formula; space group; theory; result
rock-salt CdS; Fm-3m; PBEsol; "cell volume V 156.7 Å³; number of atoms in the cell 8"
tetragonal CeNi2B2C; I4/mmm, no. 139; r²SCAN; "cell volume V 133.3 Å³; number of formula units Z 2"
LaScS2; P4/mmm; HSEsol; "cell volume V 85.50 Å³; number of formula units Z 1"
orthorhombic TaNb2W2Mo; Cmmm, no. 65; r²SCAN; "cell volume V 200.8 Å³; number of formula units Z 2"
tetragonal RbMg4Sb3; P4/mmm, no. 123; HSE06; cell volume V (8 atoms) 251.3 Å³
VCo3Zn2; P4/mmm; r²SCAN; "cell volume V 68.54 Å³; number of formula units Z 1"
Ni2Si; Fm-3m; PBE; "cell volume V 150.6 Å³; number of atoms in the cell 12; volume per atom 12.55 Å³"
monoclinic Ir2CuZn3; P2/m, no. 10; r²SCAN; "cell volume V 79.52 Å³; number of atoms in the cell 6"
YGa; Cmcm; r²SCAN; cell volume V (Z = 4) 191.1 Å³
La3Te4; I-43d; r2SCAN+D3; cell volume V (Z = 4) 898.2 Å³
Y3Sc3Zn2N2; R-3m; PET-OMat-S (machine-learned potential); "cell volume V (hexagonal axes) 1165 Å³; number of formula units Z 6"
orthorhombic RbNaPtP2; Cmcm, no. 63; r²SCAN; "cell volume V (20 atoms) 481.0 Å³; volume per atom 24.05 Å³"